Computed values

DFT (LDA) gives ZnGeS2 (P3m1) a harmonic mean of the directional hole effective masses of 0.700 m0.
rev-vdW-DF2 gives yttrium oxybromide (P4/nmm) a harmonic mean of the directional hole effective masses of 0.977 m0.
DFT-PBEsol predicts that Rb2CaPbBr6 (Fm-3m) has a harmonic mean of the directional hole effective masses of 1.018 m0.
DFT (LDA) gives Rb$_{2}$ZrCl$_{4}$Br$_{2}$ (C2/m) a harmonic mean of the directional hole effective masses of 2.753 m0.